DFT results

When Sr2RuH4 in I4/mmm is calculated with r2SCANh, the net moment is 0.00 μB/formula unit.

When MnCu5 in P2/m is calculated with DFT-PBE (remark: another spin order may be lower), the total magnetic moment is 3.61 μB/formula unit.

We ran DFT-r2SCAN on Ga₂InTe₃ in C2/m, #12 and found that its net magnetic moment is 0.00 μB per formula unit.

We ran DFT-PBE on CuSrSi in P6₃/mmc, #194 and found that its total spin moment per formula unit is 0.00 μB.

We ran r2SCANh on Cu16Zn8Sn7GeS32 in Cm and found that its magnetic moment per formula unit is 0.00 μB.

We ran MVS on PuI₃ in Cmcm, #63 and found that its magnetic moment is 5.00 μB per formula unit.

When Bi₅CrSc₁₀ in I422, #97 is calculated with DFT-PBE, the total spin moment is 0.13 μB per formula unit.

We ran r2SCAN+rVV10 on ThBaO₃ in Imma, #74 and found that its net magnetic moment is 0.00 μB per formula unit.

We ran DFT-r2SCAN on TlMg₂ in Cmcm, #63 and found that its net moment is 0.00 μB/formula unit.

When CaSbO₂I in I4mm, #107 is calculated with DFT-r2SCAN, the total magnetic moment is 0.00 μB/formula unit.

When Mn₂VTiS₈ in P1, #1 is calculated with DFT-HSE06 (remark: another spin order may be lower), the net moment per formula unit is 7.00 μB.

We ran r2SCAN+U on FeBPO₆H₂ in P3₂21, #154 and found that its magnetic moment per formula unit is 4.00 μB.

We ran DFT-r2SCAN on CuInTe2 in I-42d and found that its magnetic moment is 0.00 μB/formula unit.

When NiZr₅Sb₃ in P6₃/mcm, #193 is calculated with DFT-r2SCAN, the total magnetic moment is 0.00 μB/formula unit.

When Cu₆Bi₁₂YO₁₄Se₆ in P4mm, #99 is calculated with r2SCAN+rVV10, the total spin moment per formula unit is 0.00 μB.

We ran DFT-r2SCAN on BiRbTe₂ in R3̄m, #166 and found that its net magnetic moment is 0.00 μB/formula unit.

When ReSr₂N₃ in C2/c, #15 is calculated with DFT-r2SCAN, the net magnetic moment is 0.00 μB/formula unit.

We ran DFT-r2SCAN on Cu8Ag in I4/mmm and found that its magnetic moment is 0.00 μB/formula unit.

We ran DFT-r2SCAN on Ga₃Cu₂Mn₇ in Immm, #71 and found that its magnetic moment is 18.97 μB/formula unit.

We ran DFT-r2SCAN on ReRbO₄ in I4̄2m, #121 and found that its net magnetic moment is 0.00 μB/formula unit.

We ran DFT-r2SCAN on K₁₆Na₁₆Te₁₆SO₄₇ in P1, #1 and found that its total spin moment is 0.00 μB per formula unit.

We ran r2SCAN+rVV10 on Bi₂NbSc in Pmma, #51 and found that its total spin moment per formula unit is 0.00 μB.

When Li₄O₃ in P6̄m2, #187 is calculated with DFT-r2SCAN, the total magnetic moment is 0.00 μB/formula unit.

We ran r2SCAN+rVV10 on VTe₃ in Cmcm, #63 and found that its magnetic moment per formula unit is 0.00 μB.